MgNiO2 [R-3m], at 600 K; r²SCAN+U; phonon thermal conductivity along the a axis 12 W m-1 K-1; lattice thermal conductivity along the b axis 12 W m-1 K-1; κ_lat (c axis) 9.6 W m-1 K-1